{"compound": "Al", "space_group": "Fm-3m", "system": "Mn migration by the vacancy mechanism, fcc, on Al's site, paired with a vacancy of Al", "experimental value": "Al (Fm-3m): activation energy of diffusion 2.2 eV (for Mn, lattice diffusion)", "method": "r²SCAN", "migration barrier in all three dimensions [eV]": 1.21, "energy of the highest saddle point for an impurity jump [eV]": 1.21, "diffusion activation energy [eV]": 1.96, "E_f^vac [eV]": 0.79, "E_b(sol–vac) (attraction positive) [eV]": 0.04}
{"compound": "bixbyite In2O3", "system": "Cl_{i} diffusion, q = -1", "method": "HSE06", "remark": "this method missed its lab check", "migration energy for three-dimensional diffusion [eV]": 2.03}
{"compound": "Ba2WO3F4", "space_group": "Cc", "system": "Ba_{i} diffusion, ion charge: 2, path: the easiest", "method": "r2SCAN on a learned potential's paths", "migration barrier E_m [eV]": 1.19}
{"compound": "SiGe", "system": "B migration by the interstitial mechanism, ordered zinc-blende, charge -1", "method": "RPA+ on r2SCAN's orbitals", "migration energy for three-dimensional diffusion [eV]": 0.76}
{"compound": "Cu", "system": "migration of the W_{Cu}–V_{Cu} pair", "experimental value": "Cu (Fm-3m): activation energy of diffusion 226 kJ/mol (for W)", "method": "r²SCAN", "migration barrier in all three dimensions [eV]": 1.16, "energy of the highest saddle point for an impurity jump [eV]": 1.16, "diffusion activation energy [eV]": 2.31, "E_f^vac [eV]": 1.18, "E_b(sol–vac) (attraction positive) [eV]": 0.03}
{"compound": "HgCd7Te8", "space_group": "F-43m", "system": "Cd_{i} diffusion, ion charge: 2, path: the easiest", "method": "r2SCAN+rVV10 on a learned potential's paths", "migration barrier E_m [eV]": 0.72}
{"compound": "Al2O3", "system": "S migration by the interstitial mechanism, corundum, charge -2", "method": "HSE06", "remark": "this method missed its lab check", "migration energy for three-dimensional diffusion [eV]": 2.34}
{"compound": "MgO", "system": "Mg vacancy hopping, q = -2", "method": "RPA+ on HSE06's orbitals", "remark": "not checked against measurements", "activation energy for one nearest-neighbor hop (2.97 Å) [eV]": 2.06}